Simulation summary

Cu5InSi2Se8 (P1) was studied in r²SCANh, where its net magnetic moment equals 0.00 μB/atom. Within PBEsol+SOC, rhombohedral Ba2LaRuO6 (R-3) (remark: not the ground state) is found to have a net magnetic moment of 0.30 μB/atom. Within HSE06, wolframite-type NiMoO4 (under uniaxial strain of -0.8% in the [010] direction) is found to have a net magnetic moment of 0.33 μB/atom. hexagonal MoTe (P6_3/m) was studied in PBEsol, where its net magnetic moment equals 0.00 μB/atom. trigonal La3AgO5 (P3m1) was studied in r²SCAN, where its net magnetic moment equals 0.01 μB/atom. Within HSE06+D3, tetragonal BeZnPo2 (I-42d) is found to have a net magnetic moment of 0.00 μB/atom. Within PBEsol+SOC, tetragonal Li2MnCl4 (I-42m) ((001) plane strained biaxially by +2.4%) is found to have a net magnetic moment of 0.71 μB/atom. Within r²SCAN, orthorhombic Fe2Rh3Pd3 (Pmmm) is found to have a net magnetic moment of 1.20 μB/atom. Within r²SCAN, tetragonal Rb2Sr2GeNb2O10 (I4/mmm) is found to have a net magnetic moment of 0.00 μB/atom. Within r²SCANh, triclinic Ag31Cu(SO4)8Te8 (P1) is found to have a net magnetic moment of 0.00 μB/atom. Within r²SCAN, cubic Nb2O3F3 (F-43m) (remark: the magnetic order is undecided) is found to have a net magnetic moment of 0.12 μB/atom. NaCrTiS4 (Cm) (at 5 GPa) was studied in HSE06, where its net magnetic moment equals 0.43 μB/atom. pyrite-type NiSe2 was studied in optB86b-vdW, where its net magnetic moment equals 0.00 μB/atom. Within LDA, orthorhombic Fe3NiGa12 (Amm2) is found to have a net magnetic moment of 0.00 μB/atom. BiCu8Ga7O16 (C2/m) was studied in r²SCANh, where its net magnetic moment equals 0.00 μB/atom. SrPuH2Cl8 (C2/m) was studied in r²SCAN+rVV10, where its net magnetic moment equals 0.33 μB/atom.